Calculated properties

crystal	space group	system	theory	remark	result
NiCu2Zn	P4/mmm	(100) surface, no spin	r2SCAN	-	surface formation energy 1.9 J/m2
La3Bi2Te	Immm	(100) surface, 9.2 Å film	r2SCAN	-	N(E) within ~0.2 eV of EF 0.566 states/eV per atom
Mg12RhIn3	P4/mmm	-	r2SCAN	-	worst-axis resistivity scaling figure of merit ρ0 × λ 14.5 ×10⁻¹⁶ Ω m²
a-Ti20Zr13.3O66.7	-	-	r2SCAN+rVV10	a learned potential made the glass	electronic dielectric constant εel 5.25; static dielectric constant ε0 27.5
UCuBi2S6	R3	-	r2SCAN+rVV10 shifted to the HSE06 gap	-	calculated energy difference ΔE (absorption onset minus band gap) 0.24 eV; threshold energy for direct absorption of 10 per micrometer 2.24 eV; 589 nm absorption coefficient due to k-conserving transitions 0.00 per μm; ideal solar cell efficiency η (thickness L = 0.5 μm, direct absorption) 16.9 %
ordered Na0.5Li0.5MnBr3	R3	-	r2SCAN+U+rVV10	-	ab-plane effective electron mass 1.8 m_e; me* along c 1.7 m_e
N6H15Ta2Cl7	Cmcm	-	r2SCAN+rVV10	-	electron effective mass m* 3.50 m_e
CeMgNi4	F-43m	-	r2SCAN	-	1D u_rms(Ce) at 0 K 0.035 angstrom; 1D u_rms(Mg) at 0 K 0.058 angstrom; 1D u_rms(Ni) at 0 K 0.043 angstrom
V2CSi	Pmn21	-	PBEsol	-	B0 184 GPa
Ba2Pd2In	Fdd2	-	r2SCAN	-	Ba 5d contribution to N(EF) in states per eV per Ba atom 0.55; Pd 4d contribution to N(EF) in states per eV per Pd atom 0.29; In 5s contribution to N(EF) in states per eV per In atom 0.042; In 5p contribution to N(EF) in states per eV per In atom 1.30
KBS2O8	P4/ncc	at 600 K	r2SCAN	-	phonon frequency below which 50% of the heat is carried 69 1/cm; phonon frequency below which 90% of the heat is carried 691 1/cm
YMg9Ag3	C2/m	-	r2SCAN	-	density of states at the Fermi level 0.52 per eV per atom
C2H12F6N2O6P2U2	P-1	-	r2SCAN+rVV10 and HSE06	-	static dielectric constant 9
FeY16Se15S16	P1	-	r2SCAN	-	calculated bandgap energy 0.0 eV
La4SiO8	Pnma	Cr_La, site 4c at 0.01 0.25 0.01, in the growth that favours it most	r2SCAN with HSE06 band edges	-	defect formation energy at the valence band maximum (q = +3) -2.21 eV; defect formation energy at the valence band maximum (q = 0) 3.32 eV; defect formation energy at the valence band maximum (q = -1) 6.54 eV; defect formation energy at the valence band maximum (q = -2) 11.66 eV
Au3Ti2Mg	P4/mmm	-	r2SCAN+D3(BJ)	-	net magnetic moment μ 0.3 μB per atom
Al2CaSe2S2	Fddd	-	r2SCAN	-	mean atomic volume 24 A^3/atom
SnHfSe4	C2/m	-	r2SCAN+rVV10	-	vibrational Helmholtz energy A_vib at 50 K 23 meV/atom; vibrational Helmholtz energy A_vib at 100 K 17 meV/atom; vibrational Helmholtz energy A_vib at 200 K -9 meV/atom; vibrational Helmholtz energy A_vib at 298 K -46 meV/atom; vibrational Helmholtz energy A_vib at 600 K -203 meV/atom; vibrational Helmholtz energy A_vib at 1000 K -470 meV/atom
MnNa6Te4	P63mc	at 300 K	r2SCAN+rVV10	-	κph ∥ a 0.63 W/(m·K); lattice thermal conductivity along [010] 0.63 W/(m·K); phonon thermal conductivity parallel to c 0.64 W/(m·K)
Ir2Sr3As4	C2/m	-	r2SCAN	-	L* 71; color coordinate a* 3; CIELAB yellow-blue coordinate b* 4; CIELAB chroma 5
Sn2Sc5Sb2	Cmce	-	r2SCAN	-	Fermi-level density of states g(EF) in the presence of SOC 0.57 per eV per atom
SnZnBa	P-6m2	-	r2SCAN	-	abs(CQ) for Zn 27.2 MHz; highest nuclear quadrupole resonance frequency of zinc 8.15 MHz; zz component of the Sn electric-field-gradient tensor in its principal axis system -4.83 ×10²¹ V/m²; ηQ(Sn) 0.00
NiMgCs2Br6	R-3m	-	r2SCAN+U+rVV10	-	E above hull 27 meV/atom; mass density 4.57 g cm⁻³
Hf3Ni20B6	Fm-3m	-	r2SCAN	-	Fermi-level density of states g(EF) in the presence of SOC 0.64 per eV per atom; E_coh (SOC) 5.50 eV/atom
KGdMo2O8	P-1	-	Boltzmann equation in r2SCAN+U	-	wave-like tunneling fraction of the lattice thermal conductivity at 300 K from the Boltzmann transport equation with r2SCAN+U 28.25 %; mean phonon Γ/ω at 300 K (r2SCAN+U BTE) 3.48 %
PO2	Pnma	-	r2SCAN+rVV10	-	calculated bandgap energy 5.6 eV
Ga6Sc2Y	P6/mmm	-	r2SCAN	-	Bader volume averaged over Y sites 15.7 Å3; Bader volume averaged over Sc sites 12.5 Å3; Bader volume averaged over Ga sites 21.0 Å3
hexagonal WC(10-10) grown on orthorhombic AuSn4(010)	-	-	r2SCAN+rVV10	-	interface separation energy 1.95 J/m2; shortest interatomic distance across the interface 2.24 angstrom; work function difference (WC minus AuSn4) 1.03 eV
ReTiSe4	Cmmm	-	rMS-RPBEl	-	formation energy from the elements -0.3 eV/atom
TiSeO3F2	P21/c	-	HSE06	-	calculated bandgap energy 4.4 eV
Mg2PbK3Cl9	P-3m1	-	r2SCAN shifted to the HSE06 gap + spin-orbit coupling	-	index of refraction at 589 nm for light polarized perpendicular to the c-axis 1.75; n (E ∥ c, λ = 589 nm) 1.79
ordered HfS1.5Te0.5	-	As_Te in a sheet, 1 in 6	r2SCAN	-	substitutional energy 1.2 eV